Computed values

Calculations on Lu deposited on 4H-SiC (0001) with r²SCAN with HSE06 band edges (remark: this method failed its lab check) yield a Schottky barrier Φn of 1.34 eV and a Schottky barrier Φp of 1.80 eV.

With EAM (force field), we obtain for the Ti-Cu compound TiCu3 (P4/mmm) (remark: doubtful: it relaxed to a cell whose proportions differ from the given one's by over 8%) a GH of 28.14 GPa, a Young's modulus (Voigt–Reuss–Hill average) of 74.73 GPa, a highest Gamma-point phonon wavenumber of the calculated cell of 294.1 1/cm and a νH of 0.328.

With spin-polarised G0W0 from HSE06 (with r²SCAN+U's spin-orbit coupling added), we obtain for the zinc iron oxide ZnFeO2 (Amm2) a conduction band edge spin splitting (HSE06+G0W0 with SOC) of 0.00 eV, a SOC-corrected G₀W₀ bandgap (HSE06 starting point) of 1.25 eV and an E(lowest empty d) − E_CBM (G₀W₀/HSE06 + SOC) of 3.19 eV.

With SOGGA11, we obtain for the strontium platinum oxide Sr3PtO4 (I4/mmm) a lowest zone-centre optic mode frequency (negative when imaginary) of -65.53 1/cm, an average high-frequency dielectric constant of 4.917, a static refractive index n(0) averaged over directions of 2.217 and a ne − no of -0.164.

With r2SCAN meta-GGA, we obtain for Sr2Pd5P2 (P4/mmm) a zz component of the P electric-field-gradient tensor in its principal axis system of 6.80 ×10²¹ V/m² and an asymmetry parameter of the electric field gradient at P of 0.00.

Calculations on the Mn-Pd-Co compound MnPd5Co6 (Cmmm) with PET-OMat-S (machine-learned potential) yield a lowest zone-centre optic mode frequency (negative when imaginary) of 85.56 1/cm.

Calculations on RuAl2 (I4/mmm) (temperature: 300) with Boltzmann equation in PET-MAD, on a structure that the potential relaxed and DFT didn't yield an average phonon linewidth-to-frequency ratio at 300 K from the Boltzmann transport equation with a machine-learned interatomic potential of 0.68 %, a wave-like tunneling fraction of κL at 300 K from the Boltzmann transport equation with a machine learning potential of 0.49 %, a relative contribution of four-phonon processes to the scattering of heat-carrying modes at 300 K, from the Boltzmann transport equation with a machine-learned potential of 5.8 % and a phonon mean free path at which the normalized cumulative κL reaches 0.5 (BTE with an MLFF, T = 300 K) of 23.4 nm.

With r2SCAN meta-GGA, we obtain for the calcium rhodium arsenide CaRh2As2 (I4/mmm) a number of electrons in occupied 4d states per Rh atom of 8.4, a centre of gravity of the occupied Rh 4d states with respect to the Fermi energy of -3.16 eV, a number of electrons in occupied 4s states per As atom of 1.6, a centre of gravity of the occupied As 4s states with respect to the Fermi energy of -12.32 eV, a number of electrons in occupied 4p states per As atom of 3.7 and a centre of gravity of the occupied As 4p states with respect to the Fermi energy of -4.78 eV.

Calculations on the calcium platinum antimonide Ca3Pt8Sb (R3m) with r2SCAN meta-GGA yield a mean atoms-in-molecules (AIM) basin volume for Ca of 12.6 Å^3, a mean atoms-in-molecules (AIM) basin volume for Pt of 20.7 Å^3 and a mean atoms-in-molecules (AIM) basin volume for Sb of 22.2 Å^3.

With r2SCAN meta-GGA, we obtain for LuSc3In2N6 (P3m1) a calculated band gap Eg of 0.86 eV.

With DFT (PBEsol), we obtain for Zr4C2AsO (R-3m) a mean atomic volume of 14.1 Å3/atom.

Calculations on the 193Ir Mössbauer effect in Mg-Ir-Al compound Mg2Ir2Al (P4/mbm) with r2SCAN meta-GGA yield an isomer shift at Ir nuclei with respect to a metallic Ir absorber of 0.59 mm/s.

With DFT (PBEsol), we obtain for Cu2GeS2Te2Zn (C2) (remark: doubtful: the gap is so narrow that the bands may be crossed or inverted) a calculated band gap Eg of 0.13 eV.

Calculations on the yttrium scandium hafnium sulfide YSc2HfS6 (R3) with HSE06 hybrid DFT yield a max abs(m) in Sc atomic spheres of 0.18 μB and a max abs(m) in Hf atomic spheres of 0.16 μB.

Calculations on Zr2Si (I4/mcm) with r2SCAN meta-GGA yield a theoretical density of 6.01 g/cm3, a signed distance to the hull of all other phases (positive above) of -46 meV atom⁻¹, an atomisation energy per atom of 6.18 eV/atom and a N(EF) of 0.44 per eV per atom. In experiments on it, the density is 5.99 g/cm³ (tetragonal, theoretical density).

With r2SCAN meta-GGA, we obtain for the W-Fe-Pd compound WFePd6 (P4/mmm) an abs(m_spin) on Fe (SOC) of 3.49 μB.

Calculations on the sodium hafnium tin telluride Na2Hf2SnTe6 (C2/m) with r²SCAN+rVV10 yield an E_above_hull of 13 meV atom⁻¹, an atomisation energy per atom of 4.00 eV/atom, a theoretical density of 6.19 g/cm3 and a ΔEf with SOC of -0.892 eV/atom.

With r²SCAN+rVV10 and r²SCAN, we obtain for barium triselenide (P-421m) a frequency of the strongest IR mode of 131 1/cm, an integrated molar absorption coefficient of the strongest IR band of 86.8 km/mol, an infrared intensity sum of 449 km/mol and a highest infrared-active longitudinal optical mode frequency of 255 1/cm.

Calculations on Ag3BiCd2O6 (C2/m) with HSE06+SOC yield a largest principal value of the undoped σ/τ tensor at 600 K of 0.0088 ×10¹⁸ per Ω m s, a largest principal value of the undoped σ/τ tensor at 900 K of 0.17 ×10¹⁸ per Ω m s, a second-largest principal value of intrinsic σ/τ at 600 K of 0.0071 ×10¹⁸ per Ω m s, a second-largest principal value of intrinsic σ/τ at 900 K of 0.14 ×10¹⁸ per Ω m s, a relaxation-time-normalized conductivity at 600 K (undoped, third-highest principal value) of 0.0070 ×10¹⁸ per Ω m s and a relaxation-time-normalized conductivity at 900 K (undoped, third-highest principal value) of 0.14 ×10¹⁸ per Ω m s.

With r²SCAN+rVV10, we obtain for the silver manganese gallium selenide Ag2MnGaSe4 (I-4) an Ag root mean square displacement (1D RMSD) at 0 K of 0.054 angstrom, a Mn root mean square displacement (1D RMSD) at 0 K of 0.052 angstrom, a Ga root mean square displacement (1D RMSD) at 0 K of 0.048 angstrom and a Se root mean square displacement (1D RMSD) at 0 K of 0.048 angstrom.

With r2SCAN meta-GGA, we obtain for the hafnium gallium carbide Hf2GaC (R3m) a zz component of the Ga electric-field-gradient tensor in its principal axis system of -16.7 ×10²¹ V/m², an asymmetry parameter of the electric field gradient at Ga of 0.00, a magnitude of the Ga quadrupole coupling constant of 69.1 MHz, a highest pure quadrupole resonance frequency of gallium of 34.5 MHz, a zz component of the C electric-field-gradient tensor in its principal axis system of 0.34 ×10²¹ V/m² and an asymmetry parameter of the electric field gradient at C of 0.00.

Calculations on As2Ga2InP (Cm) with PET-OMAD-S (machine-learned potential) yield a θD from elastic constants of 294.6 K.

Calculations on the (1 1 1) facet of calcium lutetium oxide CaLu2O4 (Fd-3m) with r2SCAN meta-GGA yield a surface energy of 1.69 J m⁻².

Calculations on the gold aluminum tin sulfide AuAlSnS4 (I-4) with r2SCAN meta-GGA yield a formation enthalpy of -0.62 eV/atom.